Calculated properties

Calculations on Cs2AgAuF6 in P4/mmm with r²SCAN+rVV10 yield a unit cell volume (10 atoms) of 176.0 Å³.
With PET-OMAD-S (machine-learned potential), we obtain for AlAsGaSb in P3m1 a volume of the conventional unit cell of 102.4 Å³ and a number of atoms in the cell of 4.
Calculations on BiGaS₂ in P2/c with BEEF-vdW yield a volume of the conventional unit cell (8 atoms) of 188.2 Å³.
Calculations on WTaGeSi3 in Cm with optB88-vdW yield a conventional cell volume (12 atoms) of 179.0 Å³ and a volume per atom of 14.91 Å³.
Calculations on Ba₂CuZn in R3m with PET-OMat-S (machine-learned potential) yield a conventional cell volume (hexagonal axes) of 462.4 Å³, a number of atoms in the cell of 12 and a volume per atom of 38.53 Å³.
With PBEsol, we obtain for Co₂MgNb in Fm3̄m a unit-cell volume (Z = 4) of 212.9 Å³ and a volume per atom of 13.31 Å³.
With PET-MAD-S 1.6 (machine-learned potential), we obtain for BeTe in F4̄3m a unit cell volume of 181.2 Å³, a number of formula units Z of 4 and a volume per atom of 22.65 Å³.
Calculations on Eu₂HfO₆Zr in Fm3̄m with PBE yield a cell volume V (40 atoms) of 574.0 Å³.